W4Cr9 in R-3m / DFT-HSE06 / unit cell volume (hexagonal axes, 39 atoms): 494.6 Å³
Li$_{7}$Ti$_{2}$Ag$_{6}$ in I4/mmm / DFT-r2SCAN / volume of the unit cell (30 atoms): 494.1 Å³
V$_{3}$In$_{2}$Sn$_{5}$ in Pmc2$_{1}$ / DFT-r2SCAN / volume of the unit cell: 1778 Å³ / number of formula units Z: 8
Na2BeSnCl6 in R3 / r²SCAN+rVV10 / cell volume (hexagonal axes, 30 atoms): 760.8 Å³
Zr$_{3}$GeO$_{8}$ in I$\bar{4}$2m / DFT-r2SCAN / volume of the unit cell: 264.4 Å³ / number of formula units Z: 2
CuTaF$_{6}$ in C2/m / rev-vdW-DF2 / volume of the unit cell: 237.3 Å³ / number of formula units Z: 2
MgMnIn$_{4}$Se$_{8}$ in R3m / PET-OMat-S (machine-learned potential) / volume of the unit cell (hexagonal axes, Z = 3): 1119 Å³ / volume per atom: 26.64 Å³
CaTi$_{63}$ in Fmm2 / DFT-PBEsol / cell volume V (Z = 4): 4324 Å³